Calculated properties

rhombohedral LiAlS2 (lithium aluminum disulfide) (#166) was studied in hybrid DFT (HSE06) (remark: without LO-TO splitting), where its highest-frequency Γ mode without LO–TO splitting equals 615 cm-1.
monoclinic Rb3NaAu2As2 (#6) was studied in PET-MAD-S 1.6 (machine-learned potential) (remark: without LO-TO splitting), where its highest-frequency Γ mode without LO–TO splitting equals 206 cm-1.